DFT results

When PtSbS (P213) (at 2 GPa) is calculated with r²SCAN, the power reflection coefficient at 589 nm is 36.59 %, the real refractive index (589 nm) is 3.319, the optical constant k at λ = 589 nm is 1.510, the real refractive index (193 nm) is 1.883 and the optical constant k at λ = 193 nm is 2.085.
When URh2Si2 (P4/nmm) is calculated with GGA-PBEsol, the power reflection coefficient at 589 nm is 56.81 %, the real refractive index (589 nm) is 2.892, the optical constant k at λ = 589 nm is 3.412, the real refractive index (193 nm) is 2.059, the optical constant k at λ = 193 nm is 1.882 and the lowest ω_opt(Γ) (< 0 if imaginary) is 53.74 cm⁻¹.
We ran r²SCAN on FeNiMn2O6 (R3) (fixed FeNiTi2O6 cell) and found that its power reflection coefficient at 589 nm is 32.66 %, its real refractive index (589 nm) is 3.365, its optical constant k at λ = 589 nm is 0.968, its real refractive index (193 nm) is 1.527 and its optical constant k at λ = 193 nm is 1.508.
When SrCaTi2O6 (P4/mmm) (2 + 2 superlattice) is calculated with HSE06+BSE, the power reflection coefficient at 589 nm is 18.04 % and the real refractive index (589 nm) is 2.477.
When Hf3TaSe8 (R-3m) is calculated with rev-vdW-DF2, the power reflection coefficient at 589 nm is 40.99 %, the real refractive index (589 nm) is 2.498, the optical constant k at λ = 589 nm is 2.167, the real refractive index (193 nm) is 2.076 and the optical constant k at λ = 193 nm is 2.162.
We ran AM05 on Zr2MnZn (P4/mmm) and found that its power reflection coefficient at 589 nm is 56.64 %, its real refractive index (589 nm) is 3.906, its optical constant k at λ = 589 nm is 3.458, its real refractive index (193 nm) is 1.141 and its optical constant k at λ = 193 nm is 2.311.
When TiW2Mn (P4/nmm) is calculated with LAK, the power reflection coefficient at 589 nm is 54.24 %, the real refractive index (589 nm) is 4.088, the optical constant k at λ = 589 nm is 3.138, the real refractive index (193 nm) is 1.299 and the optical constant k at λ = 193 nm is 3.036.
When MgAl2SnO6 (P-3m1) (at 1.5 gigapascals) is calculated with rev-vdW-DF2, the power reflection coefficient at 589 nm is 9.372 %, the real refractive index (589 nm) is 1.870, the optical constant k at λ = 589 nm is 0.131, the real refractive index (193 nm) is 2.117 and the optical constant k at λ = 193 nm is 0.329.